At the TM level, Hf3AgCu2 [P4/mmm] shows a cell volume V of 103.3 Å³ and a number of formula units Z of 1. According to LDA, hexagonal GaB3N2As2 [#187] has a volume of the unit cell of 129.9 Å³ and a number of atoms in the cell of 8. According to PBEsol, orthorhombic TaTi3LaN5 [#59] has a unit cell volume (Z = 2) of 221.2 Å³. According to MS-B86bl, trigonal GaSb3As4 [#164] has a cell volume V of 186.3 Å³ and a number of formula units Z of 1. According to r2SCANh, trigonal TiO2 [#162] has a unit cell volume (Z = 3) of 90.81 Å³. According to r2SCAN+rVV10, cubic SrK6I8 [#225] has a unit cell volume of 2726 Å³ and a number of atoms in the cell of 60. At the r2SCAN level, rhombohedral CeK2Te3O12 [#166] shows a unit cell volume (hexagonal axes) of 875.3 Å³ and a number of atoms in the cell of 54. According to MACE-MPA-0 (machine-learned potential), Zr6CoAlSb [P-62m] (remark: doubtful: it relaxed to a cell whose proportions differ from the given one's by over 8%) has a unit cell volume of 370.5 Å³, a number of formula units Z of 2 and a volume per atom of 20.58 Å³. At the HSE06 level, rhombohedral NbLi6RbO6 [#166] shows a conventional cell volume (hexagonal axes) of 424.2 Å³ and a number of atoms in the cell of 42. According to r2SCAN, tetragonal La4Ge2As [#122] has a volume of the conventional unit cell of 813.7 Å³ and a number of formula units Z of 4. At the PBE level, orthorhombic ordered Ti0.5Hf0.5O2 [#51] shows a volume of the conventional unit cell of 329.1 Å³ and a number of atoms in the cell of 12. At the PBEsol level, trigonal Mo2ZrScC4 [#164] shows a unit cell volume of 88.16 Å³, a number of formula units Z of 1 and a volume per atom of 11.02 Å³. According to r2SCAN, orthorhombic Ir5VTi2 [#55] has a unit cell volume of 229.3 Å³ and a number of atoms in the cell of 16. At the r2SCAN level, rhombohedral Ni2Y2Ca [#166] shows a unit cell volume (hexagonal axes, Z = 3) of 402.8 Å³. According to LDA, tetragonal Zr2Hf3N5 [#139] has a unit-cell volume of 226.7 Å³ and a number of formula units Z of 2. At the r2SCAN level, omeiite (OsAs2) [Pnnm] shows a conventional cell volume (6 atoms) of 102.0 Å³ and a volume per atom of 17.00 Å³. According to SevenNet-0 (machine-learned potential), alpha-quartz SiO2 has a volume of the conventional unit cell of 120.3 Å³, a number of formula units Z of 3 and a volume per atom of 13.37 Å³. According to Stillinger-Weber (force field), Cd3ZnHgSeTe4 [Pm] has a cell volume V of 628.8 Å³ and a number of atoms in the cell of 20. At the r2SCAN level, monoclinic Au3Pd8 [#12] shows a unit cell volume (Z = 2) of 343.9 Å³ and a volume per atom of 15.63 Å³. At the r2SCAN+rVV10 level, orthorhombic NiZn3S5 [#31] shows a unit cell volume (72 atoms) of 1298 Å³. According to PET-MAD-S 1.6 (machine-learned potential), monoclinic Zn2MgSe3 [#8] has a unit cell volume (Z = 4) of 573.9 Å³ and a volume per atom of 23.91 Å³. At the PBEsol level, orthorhombic CuPdYLa [#38] shows a unit-cell volume (Z = 2) of 182.3 Å³. At the LDA level, orthorhombic RuCoYP2 [#22] shows a unit cell volume of 280.1 Å³ and a number of formula units Z of 4. According to N12, tetragonal Nb2Ti3ZrSb2 [#107] has a unit cell volume of 291.2 Å³ and a number of atoms in the cell of 16. According to r2SCAN, rhombohedral Ni2PdSi4 [#166] has a cell volume V (hexagonal axes) of 284.9 Å³ and a number of atoms in the cell of 21. According to r2SCAN+rVV10, tetragonal Ni4Ir [#139] (remark: doubtful) has a volume of the unit cell (10 atoms) of 113.5 Å³. According to PET-OMAD-S (machine-learned potential), BaYTeSeH [Pmmm] has a unit cell volume (Z = 1) of 140.6 Å³ and a volume per atom of 28.12 Å³. At the r2SCAN level, tetragonal NiK2F5 [#123] shows a unit cell volume (8 atoms) of 128.2 Å³. According to r2SCAN+rVV10, triclinic HgMg2O3 [#2] has a cell volume (Z = 12) of 871.2 Å³. At the r2SCAN level, hexagonal TiRaSi3O9 [#188] shows a unit-cell volume (28 atoms) of 383.0 Å³. At the PBEsol level, hexagonal Cu3Co2W3 [#189] shows a volume of the conventional unit cell of 105.1 Å³, a number of atoms in the cell of 8 and a volume per atom of 13.14 Å³. At the PBE level, rhombohedral Ga2Sc3N5 [#166] shows a unit cell volume (hexagonal axes) of 325.3 Å³, a number of formula units Z of 3 and a volume per atom of 10.84 Å³.